First-principles data

We ran r2SCAN+rVV10 on rock-salt lutetium monotelluride (Fm-3m) and found that its interband part of Im ε(ω) at a photon energy of 0.5 eV is 4.2, its interband part of Im ε(ω) at a photon energy of 0.75 eV is 2.9, its interband part of Im ε(ω) at a photon energy of 1 eV is 3.0, its interband part of Im ε(ω) at a photon energy of 1.25 eV is 4.4, its interband part of Im ε(ω) at a photon energy of 1.5 eV is 5.2 and its interband part of Im ε(ω) at a photon energy of 2 eV is 4.5.